{"compound": "Mg5Ga4Ge", "space_group": "P4/mmm", "method": "r²SCAN", "energy above the convex hull [meV atom⁻¹]": 111, "cohesion energy [eV per atom]": 2.49, "density of states at the Fermi energy [per eV per atom]": 0.32, "Sommerfeld parameter γ from the bare DOS at E_F [mJ/(mol K²)]": 7.4, "mass density [g/cm^3]": 4.24}
{"compound": "CoWAs2", "space_group": "P63/mmc, #194", "system": "in the unit cell of CoWP2", "method": "PBEsol+DMFT", "electronic specific-heat coefficient γ [mJ/(mol K²)]": 5.028}
{"compound": "TlCe4S8", "space_group": "C2/m, #12", "method": "r2SCAN+rVV10", "energy above the convex hull [meV atom⁻¹]": 167, "cohesion energy [eV per atom]": 5.22, "density of states at the Fermi energy [per eV per atom]": 0.84, "Sommerfeld parameter γ from the bare DOS at E_F [mJ/(mol K²)]": 25.9, "mass density [g/cm^3]": 4.10, "DFT+SOC formation energy [eV per atom]": -1.797}
{"compound": "CaYCo", "space_group": "Cmcm, #63", "method": "r²SCAN", "energy above the convex hull [meV atom⁻¹]": 39, "cohesion energy [eV per atom]": 3.68, "density of states at the Fermi energy [per eV per atom]": 0.59, "Sommerfeld parameter γ from the bare DOS at E_F [mJ/(mol K²)]": 4.17, "mass density [g/cm^3]": 3.66}